Simulation summary

SrPd4Ge12 (Im-3) / r2SCAN meta-GGA / bulk modulus: 98 GPa
CoI3 (R-3) / HSE12s / calculated band gap: 1.8 eV
CuSi2N3 (Cmc21) / r2SCAN meta-GGA / magnetic moment: 0.0 μB/atom
BaMo2(P2O7)2 (C2/c) / r2SCAN+U / electrons per atom (filled shells, Ba 5p): 6.0 / band centre from the valence band top (filled shells, Ba 5p): -12.08 eV / electrons per atom (filled shells, Mo 4d): 4.0 / band centre from the valence band top (filled shells, Mo 4d): -2.69 eV / electrons per atom (filled shells, P 3p): 1.1 / band centre from the valence band top (filled shells, P 3p): -6.67 eV
Ta3Mo3N4 (P4mm) / r2SCAN meta-GGA / mean Bader basin volume (Ta): 11.5 Å³ / mean Bader basin volume (Mo): 14.1 Å³ / mean Bader basin volume (N): 9.8 Å³
TaNbIn (I4mm) / DFT (PBEsol) / lowest optical phonon at the zone centre (negative if imaginary): 144.8 cm⁻¹ / resistivity from phonons at 300 K (in the basal plane): 20.54 μΩ cm / resistivity from phonons at 300 K (along c): 88.00 μΩ cm / electron-phonon coupling constant λ: 0.396 / electrons' mean free path at 300 K: 4.795 nm
Sc2Hg3In3 (Pmmm) / r2SCAN meta-GGA / magnetic moment: 0.0 μB/atom
NaCuRhF6 (P42nm) / r2SCAN meta-GGA / nearest neighbours (Cu–F): 1.95 Å / nearest neighbours (Rh–F): 1.96 Å / nearest neighbours (Na–F): 2.15 Å
C6H6LiNO4 (P21/c) / r2SCAN+rVV10 / bulk over shear modulus: 2.87 / longitudinal sound speed: 4.76 km/s / transverse sound speed: 2.32 km/s / mean sound speed: 2.61 km/s / Debye temperature: 370 K / minimum lattice thermal conductivity: 1.2 W/(m K)
Ca35ZrN12Te18(101) surface (P1) / r2SCAN+rVV10 / surface energy: 0.8 J/m2
Na4TiTeSe3 (Pnma) / r2SCAN+rVV10 / magnetic moment: 0.0 μB/atom
Cr(SO4)2 (P1) / r2SCAN+U / magnetisation: 0.17 T